Simulation summary

K2O6Si2Zn (No. 20), electrons as charge carriers by r²SCAN + spin-orbit coupling → thermoelectric power at 900 K and a carrier density of 1e+18 cm⁻³ -538 μV/K, thermoelectric power at 900 K and a carrier density of 1e+19 cm⁻³ -341 μV/K, thermoelectric power at 900 K and a carrier density of 1e+20 cm⁻³ -159 μV/K
ordered Hg0.2Cd0.8Te (No. 160), holes in the valence band by r²SCAN + spin-orbit coupling (remark: The undoped crystal's own electrons and holes change the coefficient by 10 μV/K or more up to 10¹⁸ per cm³ at 600 K and up to 10¹⁹ at 900 K, and the second set's often at heavier doping and lower temperature too. Those values, of which some even have their sign reversed, hang on the gap, and on giving electrons and holes the same relaxation time. r2SCAN usually makes a gap too narrow. HSE06 gives these bands a gap of 0.75 eV) → thermoelectric power at 900 K and a carrier density of 1e+18 cm⁻³ -107 μV/K, thermoelectric power at 900 K and a carrier density of 1e+19 cm⁻³ 318 μV/K, thermoelectric power at 900 K and a carrier density of 1e+20 cm⁻³ 194 μV/K, thermoelectric power at 900 K and a carrier density of 1e+21 cm⁻³ 81 μV/K